Simulation summary

At the r2SCAN level, monoclinic InAlAsSb (space group Pm) shows a cell volume V of 230.2 Å³ and a number of formula units Z of 2. At the SevenNet-l3i5 (machine-learned potential) level, hexagonal Ni2Al5 (space group P63/mmc) shows a cell volume V of 397.7 Å³ and a number of atoms in the cell of 28. At the PBEsol level, orthorhombic MgHg4S4Se (space group Imm2) shows a cell volume V of 510.6 Å³ and a number of formula units Z of 2. At the PBEsol level, triclinic Na2Mo2O7 (space group P-1) shows a cell volume V (22 atoms) of 315.7 Å³ and a volume per atom of 14.35 Å³.